Simulation summary

We ran r2SCAN on Li2MgMn3O8 (R-3m) (remark: other calculations of this phase find no net moment) and found that its magnetic moment is 9.00 μB per formula unit.

When NiHfBr₆ (R3, #146) is calculated with r2SCAN+U (remark: the magnetic order is undecided), the magnetic moment is 2.0 μB per formula unit.